Computed values

Task: estimate the DFT-r2SCAN result for PtO2 in C2/m.
Answer: unit cell volume (Z = 6) 201.1 Å³

Q: What does DFT-r2SCAN give for KNaS2O5 in P2_1/m?
A: The volume of the unit cell (Z = 2) is 322.2 Å³.

Task: estimate the PBE+D3(BJ) result for NbWSe4 in C2/m.
Answer: conventional cell volume (24 atoms) 489.6 Å³ and volume per atom 20.40 Å³

Q: What does PET-OMAD-S (machine-learned potential) give for KNaSe in F-43m?
A: The unit cell volume (12 atoms) is 380.4 Å³.

Q: What does PET-OMat-S (machine-learned potential) give for SrI2 in Fm-3m?
A: The conventional cell volume (Z = 4) is 526.2 Å³.

Task: estimate the DFT-r2SCAN result for AuCuIn4 in I422.
Answer: volume of the conventional unit cell 251.3 Å³ and number of formula units Z 2

Q: What does DFT-r2SCAN give for NbPt in Pmma?
A: The volume of the conventional unit cell (Z = 2) is 64.89 Å³.

Q: What does DFT-r2SCAN give for U2N2Te in I4/mmm?
A: The volume of the conventional unit cell (Z = 2) is 194.9 Å³.